With r2SCAN, we obtain for SrNpF$_6$ (Fm$\bar{3}$m) a volume of the conventional unit cell (Z = 4) of 771.5 Å³ and a volume per atom of 24.11 Å³.
With r²SCAN+rVV10, we obtain for Cs$_6$Li$_5$AlAs$_2$Te$_2$Se$_2$ (Pccm) a volume of the conventional unit cell (36 atoms) of 1095 Å³.
Calculations on MgTiPd$_2$ (Immm) with PBEsol yield a volume of the conventional unit cell (8 atoms) of 123.0 Å³.
With PET-MAD-S 1.6 (machine-learned potential), we obtain for Ti$_6$V$_3$WSi$_6$ (P312) a volume of the conventional unit cell of 231.9 Å³, a number of formula units Z of 1 and a volume per atom of 14.49 Å³.
Calculations on Nb$_3$S$_7$ (P$\bar{3}$) with r2SCAN yield a volume of the conventional unit cell (20 atoms) of 440.8 Å³.
With r2SCAN, we obtain for ThMn2Ge2 (I4/mmm) a volume of the conventional unit cell of 188.6 Å³, a number of atoms in the cell of 10 and a volume per atom of 18.86 Å³.
With r²SCANh, we obtain for chalcopyrite copper aluminum ditelluride a volume of the conventional unit cell of 437.8 Å³ and a number of formula units Z of 4.
Calculations on anatase titanium dioxide (I4$_1$/amd) with LDA yield a volume of the conventional unit cell of 132.6 Å³ and a number of formula units Z of 4.
With MACE-MPA-0 (machine-learned potential), we obtain for LaPtAs (P$\bar{6}$m2) a volume of the conventional unit cell of 68.61 Å³, a number of formula units Z of 1 and a volume per atom of 22.87 Å³.
With MACE-MPA-0 (machine-learned potential), we obtain for zinc-blende Si$_{0.5}$Ge$_{0.5}$ a volume of the conventional unit cell (8 atoms) of 173.6 Å³.
With r2SCAN, we obtain for HfZr$_2$Au (P4mm) a volume of the conventional unit cell of 85.16 Å³, a number of atoms in the cell of 4 and a volume per atom of 21.29 Å³.
Calculations on TiNbTe4 (P2/m) with vdW-DF3-opt2 yield a volume of the conventional unit cell of 157.3 Å³, a number of atoms in the cell of 6 and a volume per atom of 26.21 Å³.
Calculations on TlCN (R3m) with r²SCAN+rVV10 yield a volume of the conventional unit cell (hexagonal axes) of 174.7 Å³, a number of atoms in the cell of 9 and a volume per atom of 19.41 Å³.
Calculations on Y$_2$PdPtAu$_2$Ag$_2$ (C222) with HISS yield a volume of the conventional unit cell (16 atoms) of 300.0 Å³ and a volume per atom of 18.75 Å³.
With r2SCAN, we obtain for MnIr$_3$ (I4/mmm) a volume of the conventional unit cell (8 atoms) of 111.6 Å³ and a volume per atom of 13.95 Å³.
With r2SCAN, we obtain for ordered Si$_{0.5}$Sn$_{0.5}$ (P6$_3$mc) a volume of the conventional unit cell (4 atoms) of 108.7 Å³.
With PBEsol, we obtain for Au$_2$GeSe$_3$ (Cc) a volume of the conventional unit cell (24 atoms) of 568.3 Å³ and a volume per atom of 23.68 Å³.
With r²SCAN+U, we obtain for BeGeF$_6$ (R$\bar{3}$) a volume of the conventional unit cell (hexagonal axes, 24 atoms) of 235.0 Å³.
Calculations on NbW$_2$V$_3$C$_3$ (R3) with r2SCAN yield a volume of the conventional unit cell (hexagonal axes, 27 atoms) of 321.4 Å³.
With r2SCAN, we obtain for LiCr$_2$O$_4$ (P2/m) a volume of the conventional unit cell (Z = 1) of 61.74 Å³ and a volume per atom of 8.820 Å³.
With AM05, we obtain for MgNbNi$_2$ (Fm$\bar{3}$m) a volume of the conventional unit cell of 220.1 Å³ and a number of atoms in the cell of 16.
Calculations on zinc-blende ZnO with TM yield a volume of the conventional unit cell of 96.02 Å³ and a number of formula units Z of 4.
Calculations on Ti$_4$NbC$_3$N$_2$ (R$\bar{3}$m) with r2SCAN yield a volume of the conventional unit cell (hexagonal axes, 30 atoms) of 303.3 Å³ and a volume per atom of 10.11 Å³.
With r²SCAN+rVV10, we obtain for CsAcO$_2$ (P6$_3$/mmc) a volume of the conventional unit cell of 179.4 Å³ and a number of atoms in the cell of 8.
With PET-OMAD-S (machine-learned potential), we obtain for Ti5Ru4Rh (P4/mmm) a volume of the conventional unit cell (10 atoms) of 141.8 Å³.
Calculations on InGeS$_3$ (C2/m) with LDA yield a volume of the conventional unit cell of 428.8 Å³ and a number of formula units Z of 4.
Calculations on In2TeS (Ima2) with r2SCAN yield a volume of the conventional unit cell of 477.6 Å³, a number of formula units Z of 4 and a volume per atom of 29.85 Å³.
With r2SCAN, we obtain for Ta$_5$B$_3$ (I4/mmm) a volume of the conventional unit cell (Z = 2) of 226.7 Å³ and a volume per atom of 14.17 Å³.
With r2SCAN, we obtain for RuO2F (C2/c) a volume of the conventional unit cell (16 atoms) of 186.6 Å³.
With PET-OMat-S (machine-learned potential), we obtain for RbZn$_4$P$_2$As (P4/mmm) a volume of the conventional unit cell of 177.5 Å³ and a number of atoms in the cell of 8.
With r²SCAN+U, we obtain for Ni$_5$O$_8$ (P$\bar{1}$) a volume of the conventional unit cell (Z = 1) of 119.9 Å³.
Calculations on NbIrCo2 (P4/mmm) with MS2 yield a volume of the conventional unit cell of 50.82 Å³ and a number of formula units Z of 1.